Calculated properties

We ran r2SCAN+D3(BJ)-ATM on the (10-10) face of Ti2SnO6 (space group P-31m, #162) (thickness t = 13.0 Å) and found that its computed band gap is 2.09 eV.
When NiAs-type magnesium oxide is calculated with PBEsol+D3, the computed band gap is 3.05 eV. Experiment gives MgO (rock-salt, Fm-3m) a band gap of 7.8 eV (approximate).